Crystal, Space group, Functional, Result
Ag1 Ga1 Se4 Sn1, I4̄, r2SCAN+rVV10, nearest neighbours (Ga–Se) 2.42 Å; nearest neighbours (Sn–Se) 2.55 Å; nearest neighbours (Ag–Se) 2.63 Å
FeRh2Se4, Cm, r²SCAN, nearest neighbours (Fe–Se) 2.42 Å; nearest neighbours (Rh–Se) 2.45 Å
Al2 Au1 Ni3 Zr2, P3m1, r²SCAN, nearest neighbours (Ni–Al) 2.45 Å; nearest neighbours (Zr–Ni) 2.59 Å; nearest neighbours (Au–Al) 2.60 Å
In1 Mg1 Sr2, Cmcm, r²SCAN, nearest neighbours (Mg–In) 2.97 Å; nearest neighbours (Sr–In) 3.54 Å
β-Mn₂V₂O₇, C2/m, r2SCAN+U, nearest neighbours (V–O) 1.71 Å; nearest neighbours (Mn–O) 2.10 Å
La3 Mn2 N3 Si2, I4/mmm, r²SCAN, nearest neighbours (Si–N) 1.76 Å; nearest neighbours (Mn–Si) 2.41 Å; nearest neighbours (La–N) 2.47 Å
H1 N1 Pa2 Se2, Ibam, r²SCAN, nearest neighbours (Pa–N) 2.30 Å; nearest neighbours (Pa–H) 2.45 Å; nearest neighbours (Pa–Se) 2.96 Å
As4 Ca2 Cu3, Ibam, r²SCAN, nearest neighbours (Cu–As) 2.42 Å; nearest neighbours (Ca–As) 3.08 Å
As2 La1 O6 Rb3, P3̄m1, r²SCAN, nearest neighbours (As–O) 1.77 Å; nearest neighbours (La–O) 2.40 Å; nearest neighbours (Rb–O) 3.02 Å
β-ZrNBr, -, r2SCAN+rVV10, nearest neighbours (Zr–N) 2.15 Å; nearest neighbours (Zr–Br) 2.89 Å
Ca1 Cl3 F1 Rb2, Immm, r2SCAN+rVV10, nearest neighbours (Ca–F) 2.18 Å; nearest neighbours (Ca–Cl) 2.67 Å; nearest neighbours (Rb–Cl) 3.23 Å
ScTaPt4, C2/m, r²SCAN, nearest neighbours (Ta–Pt) 2.77 Å; nearest neighbours (Sc–Pt) 2.82 Å
Nb3 Se6 Sn1, P6₃/mcm, r²SCAN, nearest neighbours (Nb–Se) 2.60 Å; nearest neighbours (Sn–Se) 2.94 Å
Sr2H2S, P-3m1, r²SCAN, nearest neighbours (Sr–H) 2.52 Å; nearest neighbours (Sr–S) 3.00 Å
Ag2 Rb2 S4 Th1, C2/m, r2SCAN+rVV10, nearest neighbours (Ag–S) 2.55 Å; nearest neighbours (Th–S) 2.80 Å; nearest neighbours (Rb–S) 3.36 Å
O8 P2 Pb1 Pt1, C2/m, r²SCAN, nearest neighbours (P–O) 1.51 Å; nearest neighbours (Pt–O) 1.98 Å; nearest neighbours (Pb–O) 2.61 Å
K2CoS2, Ibam, r2SCAN+rVV10, nearest neighbours (Co–S) 2.31 Å; nearest neighbours (K–S) 3.16 Å
AuSCl5, P21/c, r2SCAN+rVV10, nearest neighbours (S–Cl) 2.01 Å; nearest neighbours (Au–Cl) 2.28 Å
Mg2Fe3Ge4, Fmmm, r²SCAN, nearest neighbours (Fe–Ge) 2.44 Å; nearest neighbours (Mg–Mg) 2.92 Å
Cr1 F1 O1, P2₁/c, r2SCAN+U, nearest neighbours (Cr–O) 1.89 Å; nearest neighbours (Cr–F) 2.06 Å
Ba2 La2 Mn4 O11, Cmmm, r2SCAN+U, nearest neighbours (Mn–O) 1.89 Å; nearest neighbours (La–O) 2.57 Å; nearest neighbours (Ba–O) 2.82 Å
Na2Cu3Ge4O12, P-1, r2SCAN+U, nearest neighbours (Ge–O) 1.72 Å; nearest neighbours (Cu–O) 1.93 Å; nearest neighbours (Na–O) 2.28 Å
Au14 In1 Mn1, Amm2, r²SCAN, nearest neighbours (Mn–Au) 2.83 Å; nearest neighbours (Au–Au) 2.86 Å; nearest neighbours (Au–In) 2.87 Å
Co3 O8 Sr2, P1̄, r2SCAN+U, nearest neighbours (Co–O) 1.80 Å; nearest neighbours (Sr–O) 2.38 Å